Task: estimate the r2SCAN+rVV10 result for VP2Se6 (space group #146).
Answer: log moment slope with log volume -0.03 and hydrostatic bulk modulus 19.3 GPa

Task: estimate the r²SCAN result for GdZnGa (space group #194).
Answer: log moment slope with log volume -0.04 and hydrostatic bulk modulus 72.9 GPa

Task: estimate the r²SCAN result for Ti2CrCo (space group #123).
Answer: log moment slope with log volume 2.27 and hydrostatic bulk modulus 143 GPa

Q: What does r²SCAN give for Mn2FeGa3 (space group Cmce)?
A: The log moment slope with log volume is 0.75 and the hydrostatic bulk modulus is 112 GPa.

Q: What does r²SCAN give for Sc4MgCu (space group #123)?
A: The log moment slope with log volume is -0.20 and the hydrostatic bulk modulus is 59.5 GPa.

Q: What does r²SCAN give for Sc3GeN (space group #127)?
A: The log moment slope with log volume is 2.52 and the hydrostatic bulk modulus is 120 GPa.

Q: What does r²SCAN give for Sc3Co2Ru (space group #123)?
A: The log moment slope with log volume is 1.97 and the hydrostatic bulk modulus is 112 GPa.

Task: estimate the r²SCAN result for Sc6CoRh2 (space group #69).
Answer: log moment slope with log volume -0.99 and hydrostatic bulk modulus 70.0 GPa

Task: estimate the r²SCAN result for TiTa5 (space group #65).
Answer: log moment slope with log volume 9.65 and hydrostatic bulk modulus 179 GPa

Task: estimate the r²SCAN result for Ni2PdSe2 (space group #139).
Answer: log moment slope with log volume 12.7 and hydrostatic bulk modulus 99.7 GPa

Q: What does r2SCAN+rVV10 give for Ba2MgCu2 (space group #166)?
A: The log moment slope with log volume is -0.74 and the hydrostatic bulk modulus is 16.0 GPa.

Task: estimate the r²SCAN result for Cr4AlC2P (space group #187).
Answer: log moment slope with log volume 2.45 and hydrostatic bulk modulus 144 GPa

Task: estimate the r²SCAN result for TaNb2V (space group P4/mmm).
Answer: log moment slope with log volume 5.42

Q: What does r²SCAN give for Fe3Co (space group P4/mmm)?
A: The log moment slope with log volume is 0.47.

Q: What does r²SCAN give for Ce2WN4 (space group I4/mmm)?
A: The log moment slope with log volume is 2.26 and the hydrostatic bulk modulus is 206 GPa.

Q: What does r²SCAN give for AgV4Se8 (space group #12)?
A: The log moment slope with log volume is 0.20 and the hydrostatic bulk modulus is 36.4 GPa.